DFT results

## C16H14Ag2CuN6 (C2/c)
r2SCAN+rVV10 results
electrons per atom (filled shells, N 2p): 3.7
band centre from the valence band top (filled shells, N 2p): -4.19 eV
electrons per atom (filled shells, H 1s): 0.7
band centre from the valence band top (filled shells, H 1s): -5.78 eV

## monoclinic Hf<sub>2</sub>Zr<sub>3</sub>Se<sub>4</sub>Te<sub>6</sub> (Cm, no. 8), 2D slab, 1-layer
r²SCAN results
remark: doubtful: it includes the strain energy of another functional's geometry
energy of formation: -1.22 eV per atom

## monoclinic Ba<sub>4</sub>Au<sub>2</sub>AsP (P2/m, no. 10)
r2SCAN+rVV10 results
elastic constant (C46): 8.5 GPa

## orthorhombic CrAu<sub>5</sub> (Cmmm, no. 65), -2.25% equibiaxial strain in (001)
HSE results
computed band gap: 0.00 eV

## tetragonal Sc<sub>2</sub>MgZrC (P4/mmm, no. 123)
r²SCAN results
reflectance (450 nm): 46 %
reflectance (550 nm): 52 %
reflectance (633 nm): 45 %
reflectance (650 nm): 45 %

## hexagonal NiCu<sub>3</sub> (P-6m2, no. 187)
r²SCAN results
absorption of a small sphere in water (400 to 700 nm): 19 μm²/μm³
absorption of a small sphere in water (700 to 1350 nm): 4.0 μm²/μm³

## monoclinic LaCo<sub>3</sub>O<sub>6</sub> (C2/m, no. 12)
r2SCAN+U results
rms displacement along one axis at 298 K (La): 0.076 Å
rms displacement along one axis at 298 K (Co): 0.054 Å
rms displacement along one axis at 298 K (O): 0.067 Å

## tetragonal MgZrBi (P4/nmm, no. 129)
r²SCAN results
volume: 24.4 Å³ per atom

## cubic In<sub>4</sub>TeN<sub>3</sub> (Pm-3m, no. 221)
PET-OMAD-S (machine-learned potential) results
elastic Debye temperature: 343.9 K

## cubic Cu<sub>2</sub>As (Fm-3m, no. 225)
r²SCAN results
remark: without LO-TO splitting
top optical phonon: 203 cm⁻¹

## trigonal PbCd<sub>2</sub>Cl<sub>6</sub> (P-31m, no. 162)
r2SCAN+rVV10 results
bulk over shear modulus: 3.39
longitudinal sound speed: 3.55 km/s
transverse sound speed: 1.64 km/s
mean sound speed: 1.84 km/s
Debye temperature: 183 K
minimum lattice thermal conductivity: 0.42 W/(m K)

## monoclinic CsRbOsO<sub>2</sub>F<sub>4</sub> (Cm, no. 8), -3% equibiaxial strain in (001)
GGA-PBEsol results
energy relative to the unstrained cell: 5.182 meV/atom
mean in-plane stress, positive in tension: -1.588 GPa

## Tl2Cu2MnTe4 (C2/m)
r2SCAN+rVV10 results
plasma frequency: 2.84 eV
rms Fermi velocity: 4.24 ×10⁵ m/s
resistivity times mean free path: 28.6 ×10⁻¹⁶ Ω m²
lowest plasma frequency: 1.98 eV
highest plasma frequency: 3.64 eV
resistivity times mean free path along best axis: 18.6 ×10⁻¹⁶ Ω m²

## orthorhombic ZrSi<sub>3</sub> (Pmma, no. 51), treated as non-magnetic
r²SCAN results
volume: 18.8 Å³ per atom

## Cu3Mn3O8 (C2/m)
r²SCAN results
bulk modulus: 170 GPa

## rhombohedral HfW<sub>2</sub>Mn<sub>9</sub> (R-3m, no. 166)
r²SCAN results
bulk modulus: 104 GPa